Calculated properties

r²SCAN+rVV10 gives CsLiNpTe3 (Cmcm) an electron band mass of 5.20 m_e. DFT-r2SCAN gives LiCaRhF6 (P-31c) an electron band mass of 18.00 m_e. DFT-PBEsol gives CdCu2I4 (I-42m) an electron band mass of 0.20 m_e. DFT-r2SCAN gives DyZnPO (R-3m) an electron band mass of 0.74 m_e. mBJ gives MgZnMo2O8 (P2) (remark: doubtful: the differences between the cells may be largely numerical noise or rounding) an electron band mass of 1.93 m_e. vdW-DF2 gives CsGeSbI6 (P312) (remark: doubtful: it relaxed to a cell whose proportions differ from the given one's by over 8%) an electron band mass of 0.85 m_e. r²SCAN+rVV10 predicts that C10H10Cl4OTi2 (P21/c) has an electron band mass of 11.00 m_e. r²SCAN+rVV10 gives KSrSmBr6 (P-31c) an electron band mass of 3.90 m_e. DFT-HSE06 gives PbIn2Te4 (I422) (on the lattice of BaIn2Te4) an electron band mass of 0.19 m_e. r²SCAN+U gives Fr4CdNi3F12 (R-3m) an electron band mass of 0.96 m_e. r²SCAN+rVV10 predicts that Ba5Sb2 (C2/c) has an electron band mass of 1.50 m_e. DFT-PBEsol gives YScIn2N4 (I-4m2) (on the lattice of YScGa2N4) an electron band mass of 0.53 m_e. DFT-r2SCAN predicts that CaGeS2 (Pmc21) has an electron band mass of 0.30 m_e. DFT-PBEsol gives Cd2Sc3AlO8 (R-3m) an electron band mass of 0.33 m_e. r²SCAN+rVV10 predicts that MnIn2SeS3 (P1) has an electron band mass of 0.29 m_e. TASK predicts that MgCd3Zn2S6 (P3m1) has an electron band mass of 0.28 m_e. r²SCAN+U gives BaTi6O12 (P-1) an electron band mass of 5.40 m_e. DFT-PBEsol gives In4Al3P4As3 (R3m) (at 1 GPa) an electron band mass of 0.08 m_e. mBJ predicts that Sc2InGaO6 (R3) (+1.5% uniaxial strain along [11-20], other dimensions held) has an electron band mass of 0.54 m_e. DFT-PBEsol gives indium sesquioxide (C2/m) (at 4 GPa) an electron band mass of 0.13 m_e. Measurements on In2O3 (Ia-3) at ambient pressure find an electron mass of 0.3 m_e (crystalline). DFT-PBEsol gives GaLuO3 (P2/m) an electron band mass of 0.44 m_e. TM gives K3VSe4 (I-43m) an electron band mass of 1.05 m_e. DFT-r2SCAN predicts that Ga2TaAsO8 (Cmmm) has an electron band mass of 0.60 m_e. SG4 predicts that RbTlCu4Cl4I2 (Pm) has an electron band mass of 0.62 m_e. DFT-r2SCAN gives Sr2GeSe3 (P-3m1) an electron band mass of 0.28 m_e. DFT-r2SCAN gives Cs3TcH8 (I-42m) an electron band mass of 0.93 m_e. DFT-r2SCAN predicts that Na2LiInP2 (Ibam) has an electron band mass of 0.62 m_e. r²SCAN+rVV10 gives C12H14N4S2 (P-1) an electron band mass of 3.60 m_e. r²SCAN+rVV10 gives CsGeBr2F (Cm) an electron band mass of 0.46 m_e. HISS gives C16H24B2P2 (P-1) an electron band mass of 1.98 m_e. MS1 predicts that SrAlGaS4 (I222) (remark: doubtful) has an electron band mass of 0.58 m_e. DFT-r2SCAN predicts that AcAg2BSe4 (I222) has an electron band mass of 0.49 m_e.